Calculated properties

r²SCAN gives V7S8 (P-1) (at 600 kelvin) a force from third-order IFCs as % of that from second-order IFCs at classical thermal displacements of 24, a percentage contribution of four-phonon processes to the scattering of heat-carrying phonons of 7 and a Wigner coherence term as a percentage of total κL of 8.
r²SCAN gives AgPtF6 (P-1) (at 300 kelvin) a force from third-order IFCs as % of that from second-order IFCs at classical thermal displacements of 17, a percentage contribution of four-phonon processes to the scattering of heat-carrying phonons of 16 and a Wigner coherence term as a percentage of total κL of 20.
r²SCAN gives BaCaSi (Pnma) (at 300 kelvin) a force from third-order IFCs as % of that from second-order IFCs at classical thermal displacements of 19, a percentage contribution of four-phonon processes to the scattering of heat-carrying phonons of 9 and a Wigner coherence term as a percentage of total κL of 5.
r2SCAN+rVV10 gives Bi6MnSe10 (R-3m) (at 300 kelvin) a force from third-order IFCs as % of that from second-order IFCs at classical thermal displacements of 20, a percentage contribution of four-phonon processes to the scattering of heat-carrying phonons of 8 and a Wigner coherence term as a percentage of total κL of 17.